Computed values

At the DFT (r2SCAN) level, zirconium germanate (ZrGeO4) [No. 141] shows a mean linear thermal expansion coefficient at 300 K of 2.519 10⁻⁶/K, a mean Grüneisen parameter at 300 K of 0.620, a heat capacity at constant pressure at 300 K of 109.08 J/(mol K) and an entropy at 298.15 K of 102.60 J/(mol K).
At the PET-OMAD-S (machine-learned potential) level, Ru4Al3Ga [Im-3m] shows a mean linear thermal expansion coefficient at 300 K of 8.835 10⁻⁶/K, a mean Grüneisen parameter at 300 K of 1.928, a heat capacity at constant pressure at 300 K of 182.96 J/(mol K) and an entropy at 298.15 K of 215.44 J/(mol K).
At the PET-OMAD-S (machine-learned potential) level, ordered LiBa0.75Sr0.25P [No. 12] shows a mean linear thermal expansion coefficient at 300 K of 17.50 10⁻⁶/K, a mean Grüneisen parameter at 300 K of 1.307, a heat capacity at constant pressure at 300 K of 69.75 J/(mol K) and an entropy at 298.15 K of 98.28 J/(mol K).
According to PET-OMAD-S (machine-learned potential), TiAl3N4 [No. 221] has a mean linear thermal expansion coefficient at 300 K of 10.95 10⁻⁶/K, a mean Grüneisen parameter at 300 K of 2.640, a heat capacity at constant pressure at 300 K of 136.32 J/(mol K) and an entropy at 298.15 K of 88.40 J/(mol K).